Simulation summary

Task: estimate the DFT (PBE) result for La2Os2Br (R-3m).
Answer: ΔEf -0.7 eV per atom